Calculated properties

We ran DFT-r2SCAN on the Pm 3d XPS peak of Pm₇AgCl₁₂ in R3̄, #148 (reference: fcc promethium, in space group 225) and found that its binding energy shift is 1.16 eV, its initial state part of the shift is 1.05 eV and its screening part of the shift is 0.11 eV.